Computed values

formula  space group  method  R at λ = 450 nm [%]  R at λ = 550 nm [%]  R at λ = 633 nm [%]  R at λ = 650 nm [%]
ZrNi4Zn  F-43m  r2SCAN  50  53  63  63
RhCoSc₂  P4/mmm, no. 123  r2SCAN  44  41  42  43